Compound  Functional  Result
PbI2(0001) [4H polytype]/YCuS2(001) heterostructure  r²SCAN+rVV10 with HSE06 band edges  valence offset (film less substrate) -0.718 eV; conduction offset (film less substrate) -1.17 eV
F-43m ZnTe(110) on Fm-3m BaF2(110)  r²SCAN+rVV10 with HSE06 band edges  valence offset (film less substrate) 4.65 eV; conduction offset (film less substrate) -2.15 eV
Sb2Te3(0001)/MgSiN2(010) heterostructure  r²SCAN+rVV10 with HSE06 band edges  valence offset (film less substrate) 1.54 eV; conduction offset (film less substrate) -3.84 eV
BAs(110)/CuGaTe2(110) heterostructure  r²SCAN+rVV10 with HSE06 band edges  valence offset (film less substrate) 0.110 eV; conduction offset (film less substrate) 0.664 eV
TaON(100)/SrO(100) heterostructure  r²SCAN+rVV10 with HSE06 band edges  valence offset (film less substrate) 0.72 eV; conduction offset (film less substrate) -0.98 eV
Cu2CdSnTe4(101)/orthorhombic CsPbBr3(010) heterostructure  r²SCAN+rVV10 with HSE06 band edges  valence offset (film less substrate) 0.946 eV
P21/c Mg3P2O8(011) on Pnma GeS(001)  r²SCAN+rVV10 with HSE06 band edges  valence offset (film less substrate) -3.99 eV; conduction offset (film less substrate) 1.56 eV
Ag2ZnSnS4(110)/SrNb2O6(011) heterostructure  r²SCAN+rVV10 with HSE06 band edges  valence offset (film less substrate) 2.19 eV; conduction offset (film less substrate) -0.997 eV
PdF4(100)/LaGaO3(110) heterostructure  r²SCAN+rVV10 with HSE06 band edges  valence offset (film less substrate) -0.630 eV; conduction offset (film less substrate) -3.18 eV
Fm-3m Mg2Si(111) on R3m KBrO3(11-20)  r²SCAN+rVV10 with HSE06 band edges  valence offset (film less substrate) 3.48 eV; conduction offset (film less substrate) -0.763 eV
P-3m1 PtS2(0001) on R-3m Sb2Te3(0001)  r²SCAN+rVV10 with HSE06 band edges  valence offset (film less substrate) -0.775 eV; conduction offset (film less substrate) 0.214 eV
Fdd2 Ag2O3(010) on P41212 MgAs4(101)  r²SCAN+rVV10 with HSE06 band edges  valence offset (film less substrate) -1.23 eV; conduction offset (film less substrate) -0.93 eV